At the GGA-PBEsol level, CsCl-type LiHg [Pm-3m] shows a volume of the unit cell of 34.69 Å³ and a number of atoms in the cell of 2.

According to r2SCAN meta-GGA, antiperovskite Rb3OBr has a unit-cell volume (Z = 1) of 164.5 Å³.

At the r2SCAN meta-GGA level, HoRu3B2 [P6/mmm] shows a unit cell volume (6 atoms) of 77.82 Å³ and a volume per atom of 12.97 Å³.

At the SevenNet-0 (machine-learned potential) level, Zn3CdO4 [Pm, No. 6] shows a unit-cell volume (16 atoms) of 215.4 Å³.

According to GGA-PBE, PbK2SiTe4 [C2/m, No. 12] has a volume of the unit cell (Z = 2) of 548.7 Å³.

According to HSE12+SOC, Al4Ir5Ta [P4/mmm, No. 123] has a unit-cell volume (Z = 1) of 136.9 Å³.

At the r2SCAN meta-GGA level, Pd4NdAs2 [P42/mnm, No. 136] shows a unit cell volume of 245.0 Å³, a number of atoms in the cell of 14 and a volume per atom of 17.50 Å³.

At the GGA-PBEsol level, Al6Ga2Rh [P-62m, No. 189] shows a volume of the unit cell (9 atoms) of 145.7 Å³.

At the r2SCAN meta-GGA level, ZnMg3O4 [I-42m, No. 121] shows a unit cell volume of 189.0 Å³ and a number of atoms in the cell of 16.

At the r²SCAN+D3(BJ) level, ZrHf3S8 [R-3m, No. 166] shows a conventional cell volume (hexagonal axes, 36 atoms) of 824.5 Å³ and a volume per atom of 22.90 Å³.

According to GGA-PBE, eta-AuSn4 [Ccce] has a volume of the conventional unit cell (Z = 4) of 527.2 Å³ and a volume per atom of 26.36 Å³.

At the r2SCAN meta-GGA level, Ca2Pd4Ge3Bi [P-4m2] shows a volume of the unit cell (Z = 1) of 202.4 Å³.

At the HSE06+D3 level, AlB2N3 [P-62m, No. 189] shows a volume of the conventional unit cell (Z = 1) of 69.90 Å³.

At the SevenNet-l3i5 (machine-learned potential) level, AlSc3In2N6 [Cm, No. 8] shows a unit cell volume (Z = 2) of 341.8 Å³.

According to r2SCAN meta-GGA, RhBaGe3 [I4mm, No. 107] has a conventional cell volume (Z = 2) of 212.1 Å³.

At the r2SCAN meta-GGA level, Sr2NpN3 [Cmc21] shows a cell volume of 419.3 Å³ and a number of atoms in the cell of 24.